Calculated properties

1. BaPt3P in P4mm: HSE06 (remark: doubtful: it relaxed to a cell whose proportions differ from the given one's by over 8%) volume of the unit cell 97.88 Å³, number of atoms in the cell 5
2. C20H16F2Ge in Cc: r2SCAN+rVV10 volume of the unit cell 1608 Å³, number of atoms in the cell 156, volume per atom 10.31 Å³